Computed values

[DFT (r2SCAN)] tetragonal ReSbO5 in #82: unit cell volume = 1045 Å³, number of formula units Z = 8, volume per atom = 18.66 Å³
[DFT (r2SCAN)] tetragonal Ag2CuSiSe4 in #82: unit cell volume (16 atoms) = 373.8 Å³
[DFT (PBE)] SnSi4C5 in I-4: unit cell volume = 229.3 Å³, number of formula units Z = 2, volume per atom = 11.46 Å³
[MACE-MPA-0 (machine-learned potential)] rhombohedral Li4Au2CdSn in #160: cell volume (hexagonal axes, Z = 3) = 418.4 Å³